Calculated properties

Formula, Symmetry, Functional, Result
Sr₂AgZn₃Sn₄, P4̄m2, r²SCAN, "ħω_p (intraband, unscreened) 4.27 eV; lowest principal unscreened plasma frequency 2.46 eV; lowest plasmon energy 12.23 eV; total solar absorptance of an opaque surface 42 %; T_vis of a 10 nm film 21 %; energy width ΔE of the hyperbolic window 0.03 eV"
GeTe (germanium monotelluride), Pmmn, r2SCAN+rVV10, shortest Ge–Te distance 2.83 Å